Formula  Symmetry  Method  Result
Co2 Fe3 Ni1  #10  DFT-PBEsol  unit-cell volume (Z = 1) 65.48 Å³
Lu4 O4 Se1 Te1  #65  rev-vdW-DF2  conventional cell volume 347.6 Å³; number of atoms in the cell 20
Hf1 O6 Sn1 Zr1  #156  DFT-PBEsol  unit-cell volume (9 atoms) 97.26 Å³; volume per atom 10.81 Å³
Ir1 Mg1 Tl1 Zr1  #216  DFT-HSE06  unit-cell volume 290.0 Å³; number of atoms in the cell 16; volume per atom 18.13 Å³
Si3 Y1  #139  MACE-MPA-0 (machine-learned potential)  unit cell volume 565.2 Å³; number of atoms in the cell 32
Si4 Ta1 W1  #2  DFT-r2SCAN  unit cell volume (6 atoms) 83.63 Å³; volume per atom 13.94 Å³
Al2 Ga3 N6 Sc1  #156  DFT-PBE  cell volume V 142.1 Å³; number of atoms in the cell 12; volume per atom 11.84 Å³
Ir1 Nb3 Ni2  #123  HISS  unit-cell volume (6 atoms) 87.00 Å³
CuPdF4  P21/c  DFT-r2SCAN  unit cell volume (12 atoms) 156.8 Å³
Ag1 F12 Hg2 O2 Si2 Tl1  #1  DFT-r2SCAN  unit-cell volume (20 atoms) 244.4 Å³
Be4 Co1 Cu1 O6  #160  r2SCAN+U  unit-cell volume (hexagonal axes, Z = 3) 281.2 Å³
Hg3 Se2 Sn2 Te3  #160  WC  unit cell volume (hexagonal axes, 30 atoms) 809.0 Å³
Ag1 C1 N1 O1  #63  rVV10  conventional cell volume 244.9 Å³; number of atoms in the cell 16; volume per atom 15.30 Å³
Hg1 In4 Te3  #13  r2SCAN+rVV10  volume of the unit cell (16 atoms) 467.8 Å³; volume per atom 29.24 Å³
Br6 Rb1 Sc1 Ti1  #15  r2SCAN+U+rVV10  cell volume V (Z = 4) 1239 Å³
Pt2 Te3  #166  r2SCAN+rVV10  volume of the unit cell (hexagonal axes, Z = 6) 720.0 Å³